Calculated properties

| crystal | symmetry | method | result |
|---|---|---|---|
| Cu$_{2}$CrF$_{6}$ | #58 | r2SCAN+U | E$_{hull}$ 67 meV atom⁻¹; DOS at the Fermi level 0.43 per eV per atom; band-structure Sommerfeld coefficient γ$_{band}$ 9.18 mJ/(mol K²); theoretical density 4.26 g/cm3 |
| ordered YPt$_{2}$Sn$_{0.5}$Si$_{1.5}$ | #115 | DFT (r2SCAN) | E$_{hull}$ 67 meV atom⁻¹; E$_{coh}$ 5.87 eV per atom; DOS at the Fermi level 0.51 per eV per atom; band-structure Sommerfeld coefficient γ$_{band}$ 6.00 mJ/(mol K²); theoretical density 10.59 g/cm3; energy of formation including the spin-orbit interaction -1.034 eV per atom |
| Nb$_{2}$Pd$_{8}$In | #12 | DFT (r2SCAN) | E$_{hull}$ 88 meV atom⁻¹; E$_{coh}$ 4.77 eV per atom; DOS at the Fermi level 0.56 per eV per atom; band-structure Sommerfeld coefficient γ$_{band}$ 14.6 mJ/(mol K²); theoretical density 10.98 g/cm3 |
| CaPd$_{4}$In$_{2}$Al | #166 | DFT (r2SCAN) | E$_{hull}$ 55 meV atom⁻¹; E$_{coh}$ 4.07 eV per atom; DOS at the Fermi level 0.32 per eV per atom; band-structure Sommerfeld coefficient γ$_{band}$ 6.00 mJ/(mol K²); theoretical density 8.32 g/cm3 |
| YbCu$_{3}$Fe$_{4}$O$_{12}$ | #204 | r2SCAN+U | E$_{hull}$ 59 meV atom⁻¹; DOS at the Fermi level 0.25 per eV per atom; band-structure Sommerfeld coefficient γ$_{band}$ 11.6 mJ/(mol K²); theoretical density 6.49 g/cm3 |
| Mg2Pt2Al3 | C2/m | DFT (r2SCAN) | E$_{hull}$ 17 meV atom⁻¹; E$_{coh}$ 4.48 eV per atom; DOS at the Fermi level 0.24 per eV per atom; band-structure Sommerfeld coefficient γ$_{band}$ 3.92 mJ/(mol K²); theoretical density 7.19 g/cm3; energy of formation including the spin-orbit interaction -0.820 eV per atom |
| TaNbPd2 | P4/mmm | DFT (r2SCAN) | E$_{hull}$ 65 meV atom⁻¹; E$_{coh}$ 5.94 eV per atom; DOS at the Fermi level 0.75 per eV per atom; band-structure Sommerfeld coefficient γ$_{band}$ 7.12 mJ/(mol K²); theoretical density 12.57 g/cm3; energy of formation including the spin-orbit interaction -0.291 eV per atom |
| K$_{2}$Mg$_{5}$In$_{3}$ | #139 | DFT (r2SCAN) | E$_{hull}$ 8 meV atom⁻¹; E$_{coh}$ 1.89 eV per atom; DOS at the Fermi level 0.31 per eV per atom; band-structure Sommerfeld coefficient γ$_{band}$ 7.4 mJ/(mol K²); theoretical density 3.12 g/cm3 |
| NbPd$_{2}$Au | #59 | DFT (r2SCAN) | E$_{hull}$ 15 meV atom⁻¹; E$_{coh}$ 4.87 eV per atom; DOS at the Fermi level 0.61 per eV per atom; band-structure Sommerfeld coefficient γ$_{band}$ 5.72 mJ/(mol K²); theoretical density 13.11 g/cm3; energy of formation including the spin-orbit interaction -0.368 eV per atom |
| Bi2CrO6 | P42/mnm | DFT (r2SCAN) | E$_{hull}$ 242 meV atom⁻¹; E$_{coh}$ 4.13 eV per atom; DOS at the Fermi level 0.11 per eV per atom; band-structure Sommerfeld coefficient γ$_{band}$ 2.34 mJ/(mol K²); theoretical density 8.10 g/cm3; energy of formation including the spin-orbit interaction -1.237 eV per atom |
| Heusler UNi$_{2}$Sn | - | DFT (r2SCAN) | E$_{hull}$ 49 meV atom⁻¹; E$_{coh}$ 4.77 eV per atom; DOS at the Fermi level 1.26 per eV per atom; band-structure Sommerfeld coefficient γ$_{band}$ 11.84 mJ/(mol K²); theoretical density 11.54 g/cm3; energy of formation including the spin-orbit interaction -0.281 eV per atom |
| antiperovskite Dy$_{3}$AlC | - | DFT (r2SCAN) | E$_{hull}$ 0.0 meV atom⁻¹; DOS at the Fermi level 0.12 per eV per atom; band-structure Sommerfeld coefficient γ$_{band}$ 1.40 mJ/(mol K²); theoretical density 7.56 g/cm3 |